* Mg2Ti4O9 in #165: r2SCAN+U bulk modulus divided by modulus of rigidity 2.13, longitudinal wave speed c_L 8.70 km s⁻¹, speed of sound (transverse waves) 4.67 km s⁻¹, Debye-averaged speed of sound 5.22 km s⁻¹, Debye temperature θ_D 714 K, minimum lattice thermal conductivity κ_min 2.1 W m-1 K-1
* Ti12ZnAl3 in #123: r2SCAN average QTAIM atomic volume of Ti 14.6 Å³, average QTAIM atomic volume of Zn 21.7 Å³, average QTAIM atomic volume of Al 22.3 Å³
* Ti4Rh7Si6 in #229: r2SCAN (remark: metallic, and in good metals electrons carry most of the heat) bulk modulus divided by modulus of rigidity 2.09, longitudinal wave speed c_L 6.75 km s⁻¹, speed of sound (transverse waves) 3.64 km s⁻¹, Debye-averaged speed of sound 4.07 km s⁻¹, Debye temperature θ_D 501 K, minimum lattice thermal conductivity κ_min 1.3 W m-1 K-1
* AcAlO3 in #221: a model fitted to full electron-phonon transport (PBEsol, on bands fitted to HSE06's, with spin-orbit coupling) optimized power factor S²σ for electron doping (directional mean, model calibrated on full matrix elements) 5.5 μW/(cm K²)
* MgCd2ZnS4 in P-42m: AM05 volume 22.9 Å^3/atom
* Ca6Ge2NS in P21/c: r2SCAN+rVV10 modulus of the nitrogen nuclear quadrupole coupling e²Qq/h 0.190 MHz, N NQR frequency ν_NQR (highest line) 0.179 MHz, S-site V_zz 0.77 ×10²¹ V/m², quadrupole asymmetry parameter for sulfur 0.70, modulus of the sulfur nuclear quadrupole coupling e²Qq/h 1.29 MHz, S NQR frequency ν_NQR (highest line) 0.694 MHz
* AgBiS2 in R-3m: r2SCAN dE_g/dP -14.0 meV/GPa, calculated slope of E_g versus the natural logarithm of volume 0.94 eV, calculated derivative of the smallest direct gap with respect to ln V 0.47 eV, B 66.9 GPa
* LiDy2Ir2 in #71: r2SCAN (remark: 4f moments left out) net spin moment 0.00 μB/atom
* glassy Ge41As20Te39: r2SCAN+rVV10 (remark: a learned potential made the glass; this method failed its lab check; its conductivities tend to be low) AF thermal conductivity at 600 K 0.165 W m-1 K-1
* Fe8Co2Ge in #12: r2SCAN volume 11.8 Å^3/atom
* Bi2(SeO3)2(SeO4) in C2/c, Cl on O's site, site 8f at 0.21 0.4 0.02: DD-RSH-CAM trap level E_t − E_v (+/0) 3.11 eV, trap depth E_c − E_t (+/0) 3.17 eV, trap level E_t − E_v (0/-) 4.12 eV, trap depth E_c − E_t (0/-) 2.16 eV
* RbPbLaBr6 in #163: r2SCAN+rVV10 E_above_hull 74 meV atom⁻¹, E_coh 3.66 eV per atom, mass density 4.17 g/cc, heat of formation with spin-orbit effects included -1.736 eV per atom